Calculated properties

orthorhombic CaTi5O11 (Pnma), hole carriers; HSE06 hybrid DFT (remark: The holes are so heavy that they may hop rather than move in bands, which the calculation assumes); S (300 K, doping 1e+18 cm⁻³) 742 uV/K; S (300 K, doping 1e+19 cm⁻³) 544 uV/K; S (300 K, doping 1e+20 cm⁻³) 345 uV/K; S (300 K, doping 1e+21 cm⁻³) 139 uV/K
tetragonal BaPd2P2 (P4/mmm), hole carriers; r²SCAN+SOC (remark: The undoped crystal's own electrons and holes change the coefficient by 10 μV/K or more up to 10²¹ per cm³ at 300 K, up to 10²¹ at 600 K and up to 10²¹ at 900 K, and the second set's often at heavier doping and lower temperature too. Those values, of which some even have their sign reversed, hang on the overlap, and on giving electrons and holes the same relaxation time. r2SCAN can close a real gap); S (300 K, doping 1e+18 cm⁻³) -1 uV/K; S (300 K, doping 1e+19 cm⁻³) -1 uV/K; S (300 K, doping 1e+20 cm⁻³) -1 uV/K; S (300 K, doping 1e+21 cm⁻³) -5 uV/K
ZnAlPSe (R3m), electrons; r²SCAN+SOC; S (300 K, doping 1e+18 cm⁻³) -472 uV/K; S (300 K, doping 1e+19 cm⁻³) -278 uV/K; S (300 K, doping 1e+20 cm⁻³) -111 uV/K; S (300 K, doping 1e+21 cm⁻³) -35 uV/K
rhombohedral HfNb(PO4)3 (R3c), free carriers (electrons); r²SCAN+SOC; S (300 K, doping 1e+18 cm⁻³) -721 uV/K; S (300 K, doping 1e+19 cm⁻³) -522 uV/K; S (300 K, doping 1e+20 cm⁻³) -324 uV/K; S (300 K, doping 1e+21 cm⁻³) -120 uV/K
tetragonal K2PtBr4 (P4/mmm), free carriers (electrons); HSE06+SOC; S (300 K, doping 1e+18 cm⁻³) -497 uV/K; S (300 K, doping 1e+19 cm⁻³) -302 uV/K; S (300 K, doping 1e+20 cm⁻³) -128 uV/K; S (300 K, doping 1e+21 cm⁻³) -34 uV/K
Al2S3 (I41/amd), holes; r²SCAN+SOC; S (300 K, doping 1e+18 cm⁻³) 636 uV/K; S (300 K, doping 1e+19 cm⁻³) 438 uV/K; S (300 K, doping 1e+20 cm⁻³) 240 uV/K; S (300 K, doping 1e+21 cm⁻³) 47 uV/K
Ba3ZnON2 (P4/mmm), electrons; HSE06+SOC; S (300 K, doping 1e+18 cm⁻³) -492 uV/K; S (300 K, doping 1e+19 cm⁻³) -298 uV/K; S (300 K, doping 1e+20 cm⁻³) -127 uV/K; S (300 K, doping 1e+21 cm⁻³) -32 uV/K
Mg2HgSe3 (Cc), holes; HSE06+SOC; S (300 K, doping 1e+18 cm⁻³) 552 uV/K; S (300 K, doping 1e+19 cm⁻³) 357 uV/K; S (300 K, doping 1e+20 cm⁻³) 186 uV/K; S (300 K, doping 1e+21 cm⁻³) 60 uV/K
monoclinic BiTaF8 (P2_1/m), hole carriers; r²SCAN+SOC (remark: The holes are so heavy that they may hop rather than move in bands, which the calculation assumes); S (300 K, doping 1e+18 cm⁻³) 741 uV/K; S (300 K, doping 1e+19 cm⁻³) 543 uV/K; S (300 K, doping 1e+20 cm⁻³) 345 uV/K; S (300 K, doping 1e+21 cm⁻³) 156 uV/K
rhombohedral KPt2S3 (R-3m), free carriers (electrons); HSE06+SOC; S (300 K, doping 1e+18 cm⁻³) -519 uV/K; S (300 K, doping 1e+19 cm⁻³) -322 uV/K; S (300 K, doping 1e+20 cm⁻³) -144 uV/K; S (300 K, doping 1e+21 cm⁻³) -39 uV/K
monoclinic LaV3O9 (P2_1/m), hole carriers; r²SCAN+SOC (remark: The holes are so heavy that they may hop rather than move in bands, which the calculation assumes); S (300 K, doping 1e+18 cm⁻³) 759 uV/K; S (300 K, doping 1e+19 cm⁻³) 561 uV/K; S (300 K, doping 1e+20 cm⁻³) 363 uV/K; S (300 K, doping 1e+21 cm⁻³) 166 uV/K
rhombohedral ScAlCO (R-3m), hole carriers; HSE06+SOC; S (300 K, doping 1e+18 cm⁻³) 546 uV/K; S (300 K, doping 1e+19 cm⁻³) 349 uV/K; S (300 K, doping 1e+20 cm⁻³) 156 uV/K; S (300 K, doping 1e+21 cm⁻³) 23 uV/K
monoclinic Tl2C2O4 (P2_1/c), free carriers (electrons); HSE06+SOC; S (300 K, doping 1e+18 cm⁻³) -604 uV/K; S (300 K, doping 1e+19 cm⁻³) -408 uV/K; S (300 K, doping 1e+20 cm⁻³) -227 uV/K; S (300 K, doping 1e+21 cm⁻³) -96 uV/K
rhombohedral Ag3Sc3TiS8 (R-3m), free carriers (electrons); HSE06+SOC; S (300 K, doping 1e+18 cm⁻³) -705 uV/K; S (300 K, doping 1e+19 cm⁻³) -507 uV/K; S (300 K, doping 1e+20 cm⁻³) -313 uV/K; S (300 K, doping 1e+21 cm⁻³) -133 uV/K
orthorhombic ordered BaTe0.5Se0.5 (Pmmn), free carriers (electrons); r²SCAN+SOC; S (300 K, doping 1e+18 cm⁻³) -491 uV/K; S (300 K, doping 1e+19 cm⁻³) -296 uV/K; S (300 K, doping 1e+20 cm⁻³) -123 uV/K; S (300 K, doping 1e+21 cm⁻³) -31 uV/K
hexagonal YbCuSb (P6_3/mmc), free carriers (electrons); r²SCAN+SOC (remark: The undoped crystal's own electrons and holes change the coefficient by 10 μV/K or more up to 10²¹ per cm³ at 300 K, up to 10²¹ at 600 K and up to 10²¹ at 900 K, and the second set's often at heavier doping and lower temperature too. Those values hang on the overlap, and on giving electrons and holes the same relaxation time. r2SCAN can close a real gap); S (300 K, doping 1e+18 cm⁻³) -53 uV/K; S (300 K, doping 1e+19 cm⁻³) -52 uV/K; S (300 K, doping 1e+20 cm⁻³) -52 uV/K; S (300 K, doping 1e+21 cm⁻³) -42 uV/K
Cd4OF6 (P42/nmc), holes; r²SCAN+SOC (remark: The holes are so heavy that they may hop rather than move in bands, which the calculation assumes); S (300 K, doping 1e+18 cm⁻³) 787 uV/K; S (300 K, doping 1e+19 cm⁻³) 589 uV/K; S (300 K, doping 1e+20 cm⁻³) 390 uV/K; S (300 K, doping 1e+21 cm⁻³) 194 uV/K
rhombohedral Ba2NBr (R-3m), free carriers (electrons); HSE06+SOC; S (300 K, doping 1e+18 cm⁻³) -528 uV/K; S (300 K, doping 1e+19 cm⁻³) -331 uV/K; S (300 K, doping 1e+20 cm⁻³) -150 uV/K; S (300 K, doping 1e+21 cm⁻³) -40 uV/K
triclinic BaAg2SnTeS3 (P1), free carriers (electrons); HSE06+SOC; S (300 K, doping 1e+18 cm⁻³) -342 uV/K; S (300 K, doping 1e+19 cm⁻³) -162 uV/K; S (300 K, doping 1e+20 cm⁻³) -72 uV/K; S (300 K, doping 1e+21 cm⁻³) -51 uV/K
rhombohedral Sc2O3 (R-3c), free carriers (electrons); r²SCAN+SOC; S (300 K, doping 1e+18 cm⁻³) -755 uV/K; S (300 K, doping 1e+19 cm⁻³) -557 uV/K; S (300 K, doping 1e+20 cm⁻³) -360 uV/K; S (300 K, doping 1e+21 cm⁻³) -176 uV/K
monoclinic Mg(BF4)2 (C2/m), free carriers (electrons); HSE06+SOC; S (300 K, doping 1e+18 cm⁻³) -434 uV/K; S (300 K, doping 1e+19 cm⁻³) -241 uV/K; S (300 K, doping 1e+20 cm⁻³) -84 uV/K
chalcopyrite MgSiN2 (I-42d), free carriers (electrons); HSE06+SOC; S (300 K, doping 1e+18 cm⁻³) -379 uV/K; S (300 K, doping 1e+19 cm⁻³) -191 uV/K; S (300 K, doping 1e+20 cm⁻³) -57 uV/K
monoclinic Sc4GeTe4 (C2/m), free carriers (electrons); HSE06+SOC; S (300 K, doping 1e+18 cm⁻³) -21 uV/K; S (300 K, doping 1e+19 cm⁻³) -22 uV/K; S (300 K, doping 1e+20 cm⁻³) -27 uV/K; S (300 K, doping 1e+21 cm⁻³) -23 uV/K
rhombohedral Li8CeO6 (R-3), hole carriers; r²SCAN+SOC; S (300 K, doping 1e+18 cm⁻³) 748 uV/K; S (300 K, doping 1e+19 cm⁻³) 550 uV/K; S (300 K, doping 1e+20 cm⁻³) 352 uV/K; S (300 K, doping 1e+21 cm⁻³) 159 uV/K